Simulation summary

r2SCAN+rVV10 with HSE06 band edges gives Fm-3m PtIn2(111) on P-6m2 InSe(0001) (remark: this method failed a lab check: a barrier's change between two metals on one substrate) an n-type barrier height of -0.26 eV and a p-type barrier height of 1.36 eV. r2SCAN with hybrid band edges predicts that amorphous Sc0.8Zr0.2O1.6 deposited on 4H-SiC (remark: a learned potential made the glass; this method failed a lab check: barrier for electrons) has a ΔEc (Sc0.8Zr0.2O1.6 relative to 4H-SiC) of 0.428 eV. r2SCAN+rVV10 with HSE06 band edges gives Ir(001) in contact with rock salt-structured ScN(001) an n-type barrier height of 0.06 eV. r2SCAN with HSE06 band edges predicts that a WSi2/GaP(001) stack (remark: this method failed a lab check: a barrier's change between two contacts on one III–V crystal; this method failed a lab check: a barrier's change between two nitrides or other such compounds on Si or Ge) has an n-type barrier height of 1.24 eV and a p-type barrier height of 0.997 eV. r2SCAN+rVV10 with HSE06 band edges predicts that tetragonal NbP(001)/triclinic HfZrO4(001) [baddeleyite (001)] (remark: this method failed a lab check: a barrier's change between two metals on one substrate) has an n-type barrier height of 1.34 eV and a p-type barrier height of 4.03 eV. DFT-r2SCAN gives C49-TiSi2(021)/Si(110) interface with interstitial Cl (1.19×10¹⁴ cm⁻²) (remark: another sort of site lies lower; an idealized interface; this method failed its lab check) a barrier height for electrons (ΦB,n) of 0.29 eV and a hole barrier height of 0.49 eV. r2SCAN+rVV10 with HSE06 band edges gives hexagonal Ru(0001)/α-B6O(0001) (remark: this method failed a lab check: a barrier's change between two metals on one substrate) an n-type barrier height of 0.945 eV and a p-type barrier height of 1.86 eV. r2SCAN+rVV10 with HSE06 band edges predicts that face-centered cubic Pd(100)/cubic ZnAl2O4(110) (remark: this method failed a lab check: a barrier's change between two metals on one substrate) has an n-type barrier height of 2.77 eV and a p-type barrier height of 3.27 eV. r2SCAN+rVV10 with HSE06 band edges gives hexagonal Mo2GaC(0001)/cubic LaAlO3(110) (remark: this method failed a lab check: a barrier's change between two metals on one substrate) an n-type barrier height of 0.650 eV and a p-type barrier height of 4.22 eV. r2SCAN+rVV10 with HSE06 band edges predicts that Au(111) in contact with fluorite-structured SrF2(111) has an n-type barrier height of 4.29 eV. r2SCAN with HSE06 band edges gives ZrSi on Si(111) (remark: this method failed its lab check) an n-type barrier height of 0.26 eV and a p-type barrier height of 0.85 eV. r2SCAN+rVV10 with HSE06 band edges gives face-centered cubic Ag(111)/orthorhombic FeSi2(201) (remark: this method failed a lab check: a barrier's change between two metals on one substrate) an n-type barrier height of 1.14 eV and a p-type barrier height of 0.484 eV. r2SCAN+rVV10 with HSE06 band edges predicts that hexagonal C(0001)/monoclinic Ta2O5(100) (remark: this method failed a lab check: a barrier's change between two metals on one substrate) has an n-type barrier height of 0.385 eV and a p-type barrier height of 4.30 eV. r2SCAN with HSE06 band edges predicts that TiN on AlGaAs2(110) (remark: this method failed a lab check: a barrier's change between two contacts on one III–V crystal; this method failed a lab check: a barrier's change between two nitrides or other such compounds on Si or Ge) has an n-type barrier height of 0.746 eV and a p-type barrier height of 0.993 eV. r2SCAN+rVV10 with HSE06 band edges gives TiAl(101) in contact with scheelite-structured LiYF4(101) an n-type barrier height of 3.21 eV. r2SCAN+rVV10 with HSE06 band edges gives Au(001) on HfGeO4(001) (scheelite structure) an n-type barrier height of 2.06 eV. r2SCAN with HSE06 band edges predicts that a CoSi2/c-BN(110) stack (remark: this method failed its lab check) has an n-type barrier height of 2.74 eV and a p-type barrier height of 3.04 eV. r2SCAN+rVV10 with HSE06 band edges predicts that trigonal Ti2O(01-11)/double perovskite Ca3WO6(001) (remark: this method failed a lab check: a barrier's change between two metals on one substrate) has an n-type barrier height of 0.637 eV and a p-type barrier height of 3.98 eV. r2SCAN with HSE06 band edges predicts that a Pd3B/CdS(0001) stack (remark: this method failed its lab check) has an n-type barrier height of 0.24 eV and a p-type barrier height of 1.92 eV. r2SCAN with HSE06 band edges gives a VNi2Ga/Ge(001) stack (remark: this method failed its lab check) an n-type barrier height of 0.53 eV and a p-type barrier height of 0.13 eV. r2SCAN with HSE06 band edges predicts that a LaSi/3C-SiC(110) stack (remark: this method failed its lab check) has an n-type barrier height of 0.79 eV and a p-type barrier height of 1.43 eV. r2SCAN with HSE06 band edges gives a VGe2/InGaAs2(001) stack (remark: this method failed its lab check) an n-type barrier height of -0.06 eV and a p-type barrier height of 0.58 eV. r2SCAN+rVV10 with HSE06 band edges predicts that orthorhombic Y3Ge4(001)/cubic Xe(111) (remark: this method failed a lab check: a barrier's change between two metals on one substrate) has an n-type barrier height of 1.23 eV and a p-type barrier height of 5.74 eV. r2SCAN with HSE06 band edges predicts that a Sc5Si3/Si(111) stack, with Sb segregation (remark: this method failed its lab check) has an n-type barrier height of 0.26 eV and a p-type barrier height of 0.86 eV.